Task: estimate the the RPA on the rivals' mixture (on r2SCAN's orbitals) result for calcium platinum oxide (Ca4PtO6) in R-3c, No. 167.
Answer: RPA energy relative to competing phases 13 meV atom⁻¹

Task: estimate the PBEsol+SOC result for RhNi3 intermetallic in I4/mmm, No. 139 (constrained to the CoNi3 lattice).
Answer: magnetization M 0.56 μ_B/atom

Task: estimate the r2SCAN+rVV10 result for I4/mcm Pt3Ge(211) on P4/mmm BaNb4O6(100).
Answer: separation work 3.35 J m⁻², shortest interfacial contact distance 2.51 angstrom and contact potential difference 1.91 eV

Q: What does DFT (PBEsol) give for the (11-20) face of hafnium zirconium nitride (Hf2ZrN2) in R3m, No. 160 (9.6 Å thick film)?
A: The electronic DOS in a window of about ±0.2 eV centered on the Fermi energy is 0.677 states/eV per atom.

Q: What does r2SCAN meta-GGA give for LaAgZn3 intermetallic in Cmcm, No. 63?
A: The interband part of Im ε(ω) at a photon energy of 0.5 eV is 88, the interband part of Im ε(ω) at a photon energy of 0.75 eV is 57, the interband part of Im ε(ω) at a photon energy of 1 eV is 43, the interband part of Im ε(ω) at a photon energy of 1.25 eV is 32, the interband part of Im ε(ω) at a photon energy of 1.5 eV is 19 and the interband part of Im ε(ω) at a photon energy of 2 eV is 15.

Q: What does r2SCAN+rVV10 give for Sc2SbTe in R-3m, No. 166?
A: The absorption cross section per unit volume of a small sphere in water from 400 to 700 nm is 13 μm²/μm³ and the absorption cross section per unit volume of a small sphere in water from 700 to 1350 nm is 11 μm²/μm³.

Q: What does r2SCAN meta-GGA give for Pd3Ni3GeSi5 in P4mm, No. 99 (-1.2% [110] uniaxial strain)?
A: The lattice constant a is 3.256 angstrom, the c lattice constant is 14.71 angstrom, the density ρ is 7.544 g/cm³, the mean NN distance is 2.360 angstrom, the d_min(Ni–first shell) is 2.273 angstrom and the distance from nickel to the furthest atom in its first coordination sphere is 2.848 angstrom.

Q: What does r2SCAN shifted to the HSE06 gap give for Zn4OF6 in P42/nmc, No. 137?
A: The energy at which direct absorption first reaches 1 per micrometre is 5.52 eV, the computed onset–gap separation (E_onset − E_gap) is 0.35 eV, the energy at which direct absorption first reaches 10 per micrometre is 6.88 eV, the absorption coefficient at 589 nm from direct transitions is 0.00 per μm and the η_max of an ideal 0.5 μm thick solar cell (direct transitions only) is 0.0 %.

Task: estimate the r2SCAN meta-GGA result for YFe8Ga4 intermetallic in I4/mmm, No. 139.
Answer: mean atomic volume 14.0 Å3/atom

Task: estimate the r2SCAN meta-GGA result for BaCa2LaNi in P4/mmm.
Answer: principal EFG component Vzz at the Ba site 1.71 ×10²¹ V/m², Ba-site field-gradient asymmetry parameter 0.00, absolute value of eQV_zz/h at the barium nucleus 9.75 MHz, highest ν_NQR(Ba) 4.87 MHz, principal EFG component Vzz at the Ca site -4.69 ×10²¹ V/m² and Ca-site field-gradient asymmetry parameter 0.16

Task: estimate the r2SCAN meta-GGA result for ZnVAsO6 in P-31c, No. 163.
Answer: electron occupation of the 4p subshell per arsenic atom 1.1, centre of gravity of the occupied As 4p states with respect to the top of the valence band -5.53 eV, electron occupation of the 2p subshell per oxygen atom 4.9 and centre of gravity of the occupied O 2p states with respect to the top of the valence band -2.72 eV

Task: estimate the PET-OMat-S (machine-learned potential) result for CdZn4SSe4 in I-4m2.
Answer: mean atomic volume 24.0 Å3/atom